{"formula": "K3Bi3Te2SSe3", "sg": "Cm, no. 8", "xc": "HISS", "frequency of the lowest Γ-point optical mode (negative values denote imaginary frequencies) [cm^-1]": 23.46}
{"formula": "Fr2KInH2F4", "sg": "I4/mmm, no. 139", "case": "on the lattice of Fr2KBiH2F4", "xc": "r2SCAN", "frequency of the lowest Γ-point optical mode (negative values denote imaginary frequencies) [cm^-1]": 22.63, "orientationally averaged electronic relative permittivity εr,∞": 2.391, "direction-averaged n(0)": 1.546, "birefringence (ne − no)": 0.025}
{"formula": "Rb2HgTe", "sg": "Fm-3m, no. 225", "xc": "PBEsol", "frequency of the lowest Γ-point optical mode (negative values denote imaginary frequencies) [cm^-1]": 33.97, "orientationally averaged electronic relative permittivity εr,∞": 6.571, "direction-averaged n(0)": 2.563, "birefringence (ne − no)": 0.000}
{"formula": "Mg2YSbO6", "sg": "R-3, no. 148", "xc": "r2SCAN+D3(BJ)", "frequency of the lowest Γ-point optical mode (negative values denote imaginary frequencies) [cm^-1]": 168.6, "orientationally averaged electronic relative permittivity εr,∞": 3.330, "direction-averaged n(0)": 1.825, "birefringence (ne − no)": 0.007}
{"formula": "AlSiCN", "sg": "P3m1, no. 156", "xc": "PBEsol", "frequency of the lowest Γ-point optical mode (negative values denote imaginary frequencies) [cm^-1]": 242.2, "Tr(κL)/3 at 300 K [W/m·K]": 292.0, "lattice thermal conductivity κ⊥ (normal to c) at 300 K [W/m·K]": 326.5, "c-axis lattice thermal conductivity at 300 K [W/m·K]": 223.2, "direction-averaged lattice contribution to the thermal conductivity at 300 K with every element isotopically pure [W/m·K]": 301.0}
{"formula": "ZrPd5Ga", "sg": "P4/mmm, no. 123", "xc": "PBEsol", "frequency of the lowest Γ-point optical mode (negative values denote imaginary frequencies) [cm^-1]": 108.0}
{"formula": "Ag2Cd2In2TeSe5", "sg": "P1, no. 1", "xc": "PET-OMat-S (machine-learned potential)", "frequency of the lowest Γ-point optical mode (negative values denote imaginary frequencies) [cm^-1]": 26.48}
{"formula": "ordered Cs0.25K0.75H", "sg": "I4/mmm, no. 139", "case": "at 1.5 GPa", "xc": "PBEsol", "frequency of the lowest Γ-point optical mode (negative values denote imaginary frequencies) [cm^-1]": 49.41, "orientationally averaged electronic relative permittivity εr,∞": 3.090, "direction-averaged n(0)": 1.758, "birefringence (ne − no)": -0.008}
{"formula": "ordered CdSe0.5Te0.5", "sg": "P3m1, no. 156", "xc": "PBEsol", "frequency of the lowest Γ-point optical mode (negative values denote imaginary frequencies) [cm^-1]": 28.76}
{"formula": "RbKAu2SeS", "sg": "Amm2, no. 38", "case": "+1% biaxial strain in the (001) plane, other dimensions held", "xc": "PBEsol", "frequency of the lowest Γ-point optical mode (negative values denote imaginary frequencies) [cm^-1]": 20.41, "orientationally averaged electronic relative permittivity εr,∞": 4.761, "direction-averaged n(0)": 2.182}
{"formula": "Ti3Ir2Ga3", "sg": "P-62m, no. 189", "xc": "PBEsol", "frequency of the lowest Γ-point optical mode (negative values denote imaginary frequencies) [cm^-1]": 105.0, "basal-plane resistivity due to electron-phonon scattering at 300 K [μΩ cm]": 95.42, "e-ph resistivity at 300 K (I ∥ c) [μΩ cm]": 58.19, "total EPC strength λ": 0.335, "conduction-electron mean free path at 300 K [nm]": 4.553}
{"formula": "Sn5SSe2Te2", "sg": "R3m, no. 160", "case": "on the lattice of Ge5SSe2Te2", "xc": "PET-OMAD-S (machine-learned potential)", "frequency of the lowest Γ-point optical mode (negative values denote imaginary frequencies) [cm^-1]": 56.20}
{"formula": "CdAl2O4", "sg": "Imma, no. 74", "xc": "HSE03", "frequency of the lowest Γ-point optical mode (negative values denote imaginary frequencies) [cm^-1]": 81.14}
{"formula": "BaSiTe3", "sg": "P-1, no. 2", "xc": "PBEsol", "frequency of the lowest Γ-point optical mode (negative values denote imaginary frequencies) [cm^-1]": 29.58}
{"formula": "Ge3Si3C2", "sg": "Pmm2", "case": "at 4.5 GPa", "xc": "HSE06", "frequency of the lowest Γ-point optical mode (negative values denote imaginary frequencies) [cm^-1]": 87.86}
{"formula": "WRu2VC4", "sg": "Pmm2", "xc": "PBEsol", "frequency of the lowest Γ-point optical mode (negative values denote imaginary frequencies) [cm^-1]": 168.9, "total EPC strength λ": 0.175, "conduction-electron mean free path at 300 K [nm]": 17.00}
{"formula": "Al6P3AsSb2", "sg": "P3m1, no. 156", "xc": "PET-MAD-S 1.6 (machine-learned potential)", "frequency of the lowest Γ-point optical mode (negative values denote imaginary frequencies) [cm^-1]": 42.61, "Tr(κL)/3 at 300 K [W/m·K]": 24.80, "lattice thermal conductivity κ⊥ (normal to c) at 300 K [W/m·K]": 31.52, "c-axis lattice thermal conductivity at 300 K [W/m·K]": 11.37, "direction-averaged lattice contribution to the thermal conductivity at 300 K with every element isotopically pure [W/m·K]": 24.97}
{"formula": "Rb2TlI3", "sg": "Immm", "xc": "PET-OMat-S (machine-learned potential)", "frequency of the lowest Γ-point optical mode (negative values denote imaginary frequencies) [cm^-1]": 14.92}
{"formula": "Co2PtNi", "sg": "I4/mmm, no. 139", "case": "-2% biaxial strain in the (100) plane", "xc": "EAM (force field)", "frequency of the lowest Γ-point optical mode (negative values denote imaginary frequencies) [cm^-1]": 152.9}
{"formula": "ordered AlP0.75As0.25", "sg": "R3m, no. 160", "case": "at 2 GPa", "xc": "PBEsol", "frequency of the lowest Γ-point optical mode (negative values denote imaginary frequencies) [cm^-1]": 65.01, "Tr(κL)/3 at 300 K [W/m·K]": 42.43, "lattice thermal conductivity κ⊥ (normal to c) at 300 K [W/m·K]": 49.94, "direction-averaged lattice contribution to the thermal conductivity at 300 K with every element isotopically pure [W/m·K]": 42.43}
{"formula": "rutile MgF2", "xc": "PBEsol", "frequency of the lowest Γ-point optical mode (negative values denote imaginary frequencies) [cm^-1]": 83.36, "Tr(κL)/3 at 300 K [W/m·K]": 20.19, "lattice thermal conductivity κ⊥ (normal to c) at 300 K [W/m·K]": 16.77, "c-axis lattice thermal conductivity at 300 K [W/m·K]": 27.03, "direction-averaged lattice contribution to the thermal conductivity at 300 K with every element isotopically pure [W/m·K]": 20.47, "lab value": "thermal conductivity 15 W/(m K) (293 K), thermal conductivity 21 W/(m K) (single crystal, in the basal plane), thermal conductivity 30 W/(m K) (single crystal, along c)"}
{"formula": "NbPdGe", "sg": "P63/mmc", "xc": "SevenNet-0 (machine-learned potential)", "frequency of the lowest Γ-point optical mode (negative values denote imaginary frequencies) [cm^-1]": 89.62}
{"formula": "V2RhGa", "sg": "P4/mmm, no. 123", "xc": "PBEsol", "frequency of the lowest Γ-point optical mode (negative values denote imaginary frequencies) [cm^-1]": 155.9}
{"formula": "GaAlBP3", "sg": "Imm2", "case": "on the lattice of GaAlBAs3", "xc": "r2SCAN", "frequency of the lowest Γ-point optical mode (negative values denote imaginary frequencies) [cm^-1]": 121.0}